{"formula": "orthorhombic Co2InMg2", "sg": "#71", "xc": "r²SCAN", "density of states at the Fermi energy [per eV per atom]": 0.31}
{"formula": "Ba3YRh2O9", "sg": "P-3m1", "xc": "r²SCAN", "density of states at the Fermi energy [per eV per atom]": 0.32}
{"formula": "monoclinic In3Sc2Te6U", "sg": "#12", "xc": "r2SCAN+rVV10", "density of states at the Fermi energy [per eV per atom]": 0.037}
{"formula": "tetragonal La3Pd12Zr", "sg": "#123", "xc": "r²SCAN", "density of states at the Fermi energy [per eV per atom]": 0.21}
{"formula": "monoclinic Cu3PtZn", "sg": "#12", "xc": "r²SCAN", "density of states at the Fermi energy [per eV per atom]": 0.31}
{"formula": "trigonal EuINiO6", "sg": "#149", "xc": "r²SCAN", "density of states at the Fermi energy [per eV per atom]": 0.35}
{"formula": "Na3Cr3TaSe8", "sg": "R-3m", "xc": "r²SCAN", "density of states at the Fermi energy [per eV per atom]": 0.17}
{"formula": "orthorhombic B6Cr2Mg", "sg": "#71", "xc": "r²SCAN", "density of states at the Fermi energy [per eV per atom]": 0.37}
{"formula": "rhombohedral CaGaIrSr", "sg": "#160", "xc": "r2SCAN+rVV10", "density of states at the Fermi energy [per eV per atom]": 0.64}
{"formula": "tetragonal GaPd3Pt12", "sg": "#123", "xc": "r²SCAN", "density of states at the Fermi energy [per eV per atom]": 1.34}
{"formula": "monoclinic Cu2O10P3", "sg": "#11", "xc": "r²SCAN", "density of states at the Fermi energy [per eV per atom]": 0.14}
{"formula": "Hf6CuSn2", "sg": "P-62m", "xc": "r²SCAN", "density of states at the Fermi energy [per eV per atom]": 0.70}
{"formula": "tetragonal AgGa2Zn", "sg": "#123", "xc": "r²SCAN", "density of states at the Fermi energy [per eV per atom]": 0.30}
{"formula": "tetragonal Ca2CoGe4Ni3", "sg": "#115", "xc": "r²SCAN", "density of states at the Fermi energy [per eV per atom]": 0.44}
{"formula": "orthorhombic GeIrTi", "sg": "#46", "xc": "r²SCAN", "density of states at the Fermi energy [per eV per atom]": 0.67}
{"formula": "YScPdAu", "sg": "F-43m", "xc": "r²SCAN", "density of states at the Fermi energy [per eV per atom]": 0.70}
{"formula": "orthorhombic Rh2Sn3Y3", "sg": "#63", "xc": "r²SCAN", "density of states at the Fermi energy [per eV per atom]": 0.53}
{"formula": "orthorhombic AgPd2Sr2", "sg": "#71", "xc": "r²SCAN", "density of states at the Fermi energy [per eV per atom]": 0.30}
{"formula": "SrHfRh2", "sg": "P4/mmm", "xc": "r²SCAN", "density of states at the Fermi energy [per eV per atom]": 0.35}
{"formula": "orthorhombic Al5SrZn2", "sg": "#71", "xc": "r²SCAN", "density of states at the Fermi energy [per eV per atom]": 0.24}
{"formula": "rhombohedral Cu6FePd12", "sg": "#148", "xc": "r²SCAN", "density of states at the Fermi energy [per eV per atom]": 0.59}
{"formula": "orthorhombic ordered Cu2Te0.5Se2.5", "sg": "#59", "xc": "r²SCAN", "density of states at the Fermi energy [per eV per atom]": 0.64}
{"formula": "trigonal Ge4Rh", "sg": "#152", "xc": "r²SCAN", "density of states at the Fermi energy [per eV per atom]": 0.29}
{"formula": "Na5Os3O12", "sg": "P31m", "xc": "r²SCAN", "density of states at the Fermi energy [per eV per atom]": 0.18}